Calculated properties

Our DFT code (r2SCAN, Freysoldt) gives threefold vacancy beside La and Mg in polar HfO2 at Δμ(O) = −2 eV a trap depth Et for the first electron of 1.06 eV, an optical trap energy of the first electron of 1.99 eV, a U value of the defect of 0.891 eV and an EB of 3.10 eV. VASP (PBEsol, Makov-Payne) gives Y2O3 with a vacant four-coordinated site next to niobium and magnesium under Δμ(O) = −4 eV conditions a trap depth Et for the first electron of 2.11 eV, a U value of the defect of 0.530 eV and an EB of 0.848 eV.